DFT results

- Ni2Cu3 (space group R-3m), u: 8.5, double counting: following, bands: pbesol, kelvin: 600: PBEsol+DMFT at 600 K with U = 8.5 eV magnetic ions' share of the states at the poorer edge of the gap by DMFT, taken as 0 if there is no gap or a wide band sets it 0.00 %
- triclinic P4SeO7 (space group P-1), at 8 GPa: rev-vdW-DF2 (remark: doubtful) hole mass (harmonic mean over directions) 1.497 m_e
- CsRbCd2P2 (space group P4mm): PBEsol volume 27.8 Å³ per atom
- orthorhombic ErFe2Co3 (space group Cmmm): r2SCAN (remark: 4f moments left out) magnetic moment 1.67 μB per atom
- trigonal Cs2Sn(NH2)6 (space group P-3), cesium-site vacancy (VCs): DD-RSH-CAM (remark: further charges may be stable) transition level above valence band (0/-1) 2.14 eV, transition level below conduction band (0/-1) 3.82 eV
- (1 0 0) cubic Ba3BiO surface (space group Pm-3m), BaBi-terminated, with Ba2O beneath: r²SCAN+rVV10 work function 2.02 eV
- orthorhombic SrAg2InGa (space group Imm2), neutral strontium-site vacancy (VSr), 25-atom cell, from the pure elements: HSE06 (remark: doubtful: it includes the strain energy of another functional's geometry) formation energy 3.07 eV
- orthorhombic W2Ru5Ni (space group Amm2): HSE06 formation energy -0.09 eV per atom
- orthorhombic Ti3VPd (space group Ima2): r2SCAN states at the Fermi level 0.83 per eV per atom
- tetragonal Mg5NiRh4 (space group P4/mmm): r2SCAN mean Bader charge (Mg) 1.58 e, mean Bader charge (Ni) -1.34 e, mean Bader charge (Rh) -1.64 e
- tetragonal Fe2B (space group I4/mcm): r2SCAN bulk modulus 240 GPa; vs experiment: bulk modulus = 164 GPa
- monoclinic Tl2NpGeS4 (space group P2/m): r²SCAN+rVV10 energy above hull 78 meV/atom, cohesive energy 4.17 eV/atom, density 6.98 g/cm³, formation energy with spin-orbit coupling -0.881 eV/atom
- tetragonal AgMn2InSe4 (space group I-42m), at 300 K: r²SCAN+rVV10 lattice thermal conductivity 1.5 W/(m K), isotopically pure lattice thermal conductivity 1.5 W/(m K), lattice thermal conductivity in 100 nm grains 1.0 W/(m K), lattice thermal diffusivity 0.97 mm²/s, isochoric heat capacity 1.52 MJ/(m³ K), heat capacity weighted anharmonic linewidth percent of frequency 3.1
- HfTa5W6 (space group C2/m), neutral Ta-on-W antisite (14-fold site), 24-atom cell: r2SCAN density of states within about 0.4 eV of the Fermi level 0.879 states/eV per atom
- amorphous As29Te56Se15: r²SCAN+rVV10 (remark: a learned potential made the glass) harmonic heat capacity (100 K) 0.187 J/(g K), harmonic heat capacity (150 K) 0.211 J/(g K), harmonic heat capacity (200 K) 0.221 J/(g K), harmonic heat capacity (250 K) 0.227 J/(g K), harmonic heat capacity (300 K) 0.230 J/(g K), harmonic heat capacity (400 K) 0.233 J/(g K)
- hexagonal Y3RuAl3Sn2 (space group P-62m), on the lattice of Sc3RuAl3Sn2: PBEsol phonon-limited resistivity at 300 K 46.0 μΩ cm